Simulation summary

Ba2SnGe [Amm2]
functional: DFT-PBEsol
volume of the unit cell: 279.3 Å³
number of atoms in the cell: 8
volume per atom: 34.92 Å³

K2HCl [R-3m]
functional: DFT-PBE
volume of the unit cell (hexagonal axes, 12 atoms): 332.2 Å³
volume per atom: 27.69 Å³

Hf2GeN4 [Fd-3m]
functional: DFT-r2SCAN
volume of the unit cell (Z = 8): 680.4 Å³

PbGa2MgN4 [I-42m]
functional: DFT (LDA)
volume of the unit cell: 203.5 Å³
number of atoms in the cell: 16

Ca3LaGaSb4 [Immm]
functional: DFT-r2SCAN
volume of the unit cell (36 atoms): 1133 Å³

Cu2MgTiTe4 [P-42m]
functional: r2SCAN+rVV10
volume of the unit cell (8 atoms): 228.5 Å³
volume per atom: 28.56 Å³

Au3TeO3F3 [R3]
functional: DFT-HSE06
volume of the unit cell (hexagonal axes, Z = 3): 525.2 Å³
volume per atom: 17.51 Å³

AlMnSi [Pnma]
functional: DFT-PBEsol
volume of the unit cell: 142.3 Å³
number of formula units Z: 4

ZrTi2S3Se3 [P3m1]
functional: PBE+D3(BJ)
volume of the unit cell (9 atoms): 184.0 Å³

SnPbMgSe3 [P3m1]
functional: DFT-r2SCAN
volume of the unit cell (6 atoms): 155.0 Å³

In2Ru2LaB [P4/mmm]
functional: PET-MAD-S 1.6 (machine-learned potential)
volume of the unit cell (Z = 1): 111.1 Å³

wurtzite AlN [P63mc]
functional: PET-OMAD-S (machine-learned potential)
volume of the unit cell: 41.86 Å³
number of atoms in the cell: 4
volume per atom: 10.47 Å³

alpha-chromium sesquioxide
functional: DFT-PBEsol
remark: not the ground state
volume of the unit cell (hexagonal axes): 288.0 Å³
number of atoms in the cell: 30
volume per atom: 9.600 Å³

Ba2Ca2As2O [I4/mmm]
functional: r2SCAN0
volume of the unit cell: 375.6 Å³
number of atoms in the cell: 14

GaInB2N4 [P-42m]
functional: SevenNet-l3i5+D3(BJ) (machine-learned potential)
volume of the unit cell: 73.60 Å³
number of formula units Z: 1
volume per atom: 9.200 Å³

AgKF6 [R-3m]
functional: r2SCAN+D4
volume of the unit cell (hexagonal axes): 350.1 Å³
number of formula units Z: 3
volume per atom: 14.59 Å³

PtCo3Ni [R3m]
functional: DFT-PBEsol
volume of the unit cell (hexagonal axes, 15 atoms): 174.9 Å³

PtZrSi [F-43m]
functional: PET-OMAD-S (machine-learned potential)
volume of the unit cell (12 atoms): 224.1 Å³

VFeCoZn [F-43m]
functional: DFT-r2SCAN
volume of the unit cell (Z = 4): 181.7 Å³
volume per atom: 11.35 Å³

VNbTa10 [C2/m]
functional: DFT-r2SCAN
volume of the unit cell: 425.7 Å³
number of atoms in the cell: 24

InCr [P4/nmm]
functional: DFT-PBEsol
remark: not the ground state; doubtful
volume of the unit cell (4 atoms): 67.13 Å³
volume per atom: 16.78 Å³

W3HfSi4 [Pmm2]
functional: PET-OMAD-S (machine-learned potential)
volume of the unit cell (8 atoms): 122.5 Å³

rock salt sodium hydride
functional: revPBE+D3
volume of the unit cell: 103.6 Å³
number of formula units Z: 4

MgAg2SiTe4 [I-42m]
functional: r2SCAN+rVV10
volume of the unit cell: 492.9 Å³
number of formula units Z: 2